First-principles data

LaCu4In [F-43m] by r2SCAN meta-GGA -> volume 16.6 Å³/atom
AlB3N3P [R3m] by GGA-PBEsol -> volume 8.5 Å³/atom
Ag0.5Cu1.5CdSiS4 [Pmn2_1], random solid solution by r2SCAN meta-GGA -> volume 19.8 Å³/atom
MnFe3O10P2 [P2_1/c] by r2SCAN+U -> volume 11.3 Å³/atom
Sc4PtAu2Ga [R-3m] by r2SCAN+rVV10 -> volume 18.6 Å³/atom
Sn6Ag2AuPd [P2], -1.6% uniaxial strain along [100] by GGA-PBEsol -> volume 22.7 Å³/atom
NbAlF8 [Amm2] by GGA-PBEsol -> volume 14.2 Å³/atom
C7H5As [Pc] by PET-OMAD-S+D3(BJ) (machine-learned potential) -> volume 11.6 Å³/atom
MoIn2AgS2 [P-6m2] by r2SCAN+rVV10 -> volume 20.8 Å³/atom
FeSr6N5 [P6_3/mcm] by r2SCAN meta-GGA -> volume 20.6 Å³/atom
HfLaSbO6 [P312], +0.5% biaxial strain in the (11-20) plane by SevenNet-0 (machine-learned potential) -> volume 14.7 Å³/atom
MoW3GeSi7 [P4mm] by vdW-DF3-opt2 -> volume 13.8 Å³/atom
IrNi2Fe2 [C2/m] by r2SCAN meta-GGA -> volume 12.1 Å³/atom
NpThS3 [Pnma] by r2SCAN meta-GGA -> volume 23.5 Å³/atom
AlGa3In2As6 [C2], C2 order with 36% unlike pairs by GGA-PBEsol -> volume 24.5 Å³/atom
MoNb4Ba7O20 [P3m1] by r2SCAN meta-GGA -> volume 15.5 Å³/atom